Q: What does PET-OMAD-S (machine-learned potential) give for Tl2AlH5 (P4/mmm)?
A: The ΔH_f is 0.2 eV atom⁻¹.